Computed values

compound & symmetry & theory & result \\
\hline
Ir$_4$Se$_3$SF$_4$ & #160 & HSE06+D3 & conventional cell volume (hexagonal axes) 613.9 Å³; number of atoms in the cell 36 \\
Ca$_4$AlZr$_4$Ge$_7$O$_{28}$ & #1 & r²SCAN & unit cell volume (Z = 1) 593.6 Å³ \\
BaLiZnAl & R3m & GGA-PBEsol & cell volume (hexagonal axes, Z = 3) 303.4 Å³; volume per atom 25.28 Å³ \\
LiSH & #40 & r2SCAN+rVV10 & cell volume V (Z = 4) 185.0 Å³; volume per atom 15.41 Å³ \\
SnPb$_2$Si$_{13}$ & #111 & GGA-PBEsol & conventional cell volume 364.6 Å³; number of formula units Z 1 \\
CsRhS2 & R-3m & r²SCAN & conventional cell volume (hexagonal axes, Z = 3) 269.9 Å³ \\
HfW$_2$Si$_2$C$_5$ & #160 & optPBE-vdW & unit cell volume (hexagonal axes, Z = 3) 381.9 Å³ \\
TiCuSi & #129 & DFT-LDA & unit cell volume 78.84 Å³; number of atoms in the cell 6 \\
LaTi$_2$Ir$_2$ & #139 & r²SCAN & unit-cell volume (10 atoms) 200.4 Å³ \\
Ta$_4$CN$_3$ & #194 & r²SCAN & volume of the unit cell 174.1 Å³; number of atoms in the cell 16 \\
HfNb4 & C2/m & vdW-DF2 & volume of the unit cell (10 atoms) 199.9 Å³; volume per atom 19.99 Å³ \\
BaCd2PSb & P3m1 & MACE-MPA-0 (machine-learned potential) & cell volume (5 atoms) 148.6 Å³; volume per atom 29.72 Å³ \\
TiSnS3Se & C2/m & r²SCAN & unit-cell volume 544.8 Å³; number of formula units Z 4; volume per atom 22.70 Å³ \\
K$_2$NiF$_5$ & #62 & r2SCAN+U & volume of the unit cell 452.2 Å³; number of atoms in the cell 32 \\
Ba$_4$ZrMn$_3$O$_{12}$ & #166 & PBE+U & conventional cell volume (hexagonal axes, 60 atoms) 828.6 Å³ \\
CoNiAgCu & #25 & SevenNet-0 (machine-learned potential) & unit cell volume 51.77 Å³; number of formula units Z 1; volume per atom 12.94 Å³ \\